Simulation summary

When BiCuOS (P4/nmm) is calculated with r²SCAN + SOC (remark: The undoped crystal's own electrons and holes change the coefficient by 10 μV/K or more up to 10¹⁹ per cm³ at 600 K and up to 10²⁰ at 900 K, and the second set's often at heavier doping and lower temperature too. Those values, of which some even have their sign reversed, hang on the gap, and on giving electrons and holes the same relaxation time. r2SCAN usually makes a gap too narrow. HSE06 gives these bands a gap of 0.97 eV), the intrinsic σ/τ along the a axis at 300 K is 0.0028 ×10¹⁸ per Ω m s, the intrinsic σ/τ along the a axis at 600 K is 0.29 ×10¹⁸ per Ω m s, the intrinsic σ/τ along the a axis at 900 K is 1.7 ×10¹⁸ per Ω m s, the intrinsic σ/τ along c at 300 K is 0.0017 ×10¹⁸ per Ω m s, the intrinsic σ/τ along c at 600 K is 0.14 ×10¹⁸ per Ω m s and the intrinsic σ/τ along c at 900 K is 0.62 ×10¹⁸ per Ω m s.
We ran r²SCAN+rVV10 on ordered Mg₀.₈Zn₀.₂Se (R3m, rhombohedral) and found that its energy above the convex hull is 30 meV/atom, its E_coh per atom is 3.56 eV/atom and its crystallographic density Dx is 3.66 g/cc.
When hexagonal La2O2S (P-3m1) is calculated with DFT-r2SCAN, the elastic stiffness C11 is 169 GPa, the elastic stiffness C12 is 76.6 GPa, the elastic stiffness C13 is 71.1 GPa, the elastic stiffness C33 is 165 GPa, the elastic stiffness C44 is 62.8 GPa and the elastic stiffness C14 is -2.7 GPa.
We ran DFT-r2SCAN on HgAsP (R3m, rhombohedral) (remark: without LO-TO splitting) and found that its ω_max(Γ) is 427 cm-1.
When RaMoN₃ (radium molybdenum nitride) (C2/m, monoclinic) is calculated with DFT-HSE06, the calculated band gap is 1.24 eV.
When SnIn₂S₂Te₂ (R3m, rhombohedral) is calculated with r²SCAN+rVV10, the atomic volume is 26.9 Å³ per atom.
When Na₃WO₄Cl (P4/nmm, tetragonal) is calculated with r²SCAN, corrected for spin-orbit coupling, the ΔEf is -2.28 eV/atom.
We ran DFT-r2SCAN on samarium dioxymonocarbonate (Cmcm, orthorhombic) and found that its c-axis hole effective mass is 1.1 mₑ, its hole effective mass along the b axis is 2.2 mₑ and its hole effective mass along [100] is 3.1 mₑ.